Simulation summary

| compound | symmetry | system | functional | remark | result |
|---|---|---|---|---|---|
| Sb (0001)/ZnO (11−20) stack | - | - | r²SCAN+rVV10 | this method failed a lab check: a work of adhesion's change between two substrates | work of separation 0.58 J/m²; work of adhesion (at most twice the metal's surface energy) 0.58 J/m²; contact angle 22 degrees |
| Li3Ti4O8 | Cm | - | r2SCAN | - | calculated band gap 0.00 eV |
| RbAcSn2Cl8 | P-1 | - | r²SCAN+rVV10 | - | electrons per atom (filled shells, Rb 4p) 6.0; band centre from the valence band top (filled shells, Rb 4p) -9.47 eV; electrons per atom (filled shells, Ac 6d) 1.5; electrons per atom (filled shells, Ac 5f) 0.4; band centre from the valence band top (filled shells, Ac 5f) -2.06 eV; electrons per atom (filled shells, Sn 5s) 1.8 |
| Mg3VRh4 | P4/mmm | (110) surface, 4.3 Å film | PBEsol | - | net magnetic moment 0.00 μB per atom |
| YBiO3 | Pnma | point defect Bi_i | r²SCAN with HSE06 band edges | further charges may be stable | transition level above valence band (+5/+3) 0.32 eV; transition level below conduction band (+5/+3) 3.62 eV; transition level above valence band (+3/+1) 1.73 eV; transition level below conduction band (+3/+1) 2.21 eV |
| Sr3TiFe2O9 | P4/mmm | - | PBEsol+SOC | - | density of states within about 0.4 eV of the Fermi level 0.207 states/eV per atom; largest spin moment on one atom 2.754 μB; largest orbital moment on one atom, in size 0.034 μB |
| BiSeCl | Pnma | - | r²SCAN+rVV10 with the gap of HSE06, with independent particles | - | film's extinction coefficient k at 193 nm 2.32; film's refractive index n at 193 nm 1.03 |
| Ti2Se3 | R-3 | - | HSE06 | - | mean electron effective mass 1.00 electron masses |